{"formula": "Au2Ti2BN", "sg": "P-3m1", "xc": "DFT (r2SCAN)", "volume of the unit cell [Å³]": 151.6, "number of formula units Z": 2}
{"formula": "InAg", "sg": "P6_3/mmc", "xc": "DFT-LDA", "unit cell volume [Å³]": 85.09, "number of formula units Z": 2}
{"formula": "HfSi", "sg": "Cmmm", "xc": "PET-MAD-S 1.6 (machine-learned potential)", "remark": "doubtful: it relaxed to a cell whose proportions differ from the given one's by over 8%", "unit cell volume (Z = 2) [Å³]": 70.10}
{"formula": "CsSb4F13", "sg": "I-4", "xc": "DFT (r2SCAN)", "cell volume V [Å³]": 627.5, "number of atoms in the cell": 36, "volume per atom [Å³]": 17.43}
{"formula": "ordered InP0.75As0.25", "sg": "Cm", "xc": "DFT (PBEsol)", "volume of the unit cell [Å³]": 416.8, "number of atoms in the cell": 16}
{"formula": "Li8S3O", "sg": "Pm-3m", "xc": "DFT (PBEsol)", "cell volume (12 atoms) [Å³]": 159.3}
{"formula": "SnGa2In5", "sg": "P-1", "xc": "DFT (r2SCAN)", "unit cell volume (Z = 1) [Å³]": 199.5}
{"formula": "ZnTi3C", "sg": "Pm-3m", "xc": "DFT (r2SCAN)", "unit cell volume [Å³]": 71.40, "number of atoms in the cell": 5}
{"formula": "CsCl-type CsBr", "xc": "HSE06+D3", "cell volume V (2 atoms) [Å³]": 75.86}
{"formula": "Al3Cu3Rh2", "sg": "P-62m", "xc": "optB88-vdW", "cell volume V (8 atoms) [Å³]": 111.4}
{"formula": "Cu2Al2O5", "sg": "C2/c", "xc": "DFT (r2SCAN)", "unit cell volume [Å³]": 352.4, "number of formula units Z": 4, "volume per atom [Å³]": 9.790}
{"formula": "Be4S3O", "sg": "P-43m", "xc": "hybrid DFT (HSE06)", "unit cell volume [Å³]": 96.92, "number of formula units Z": 1}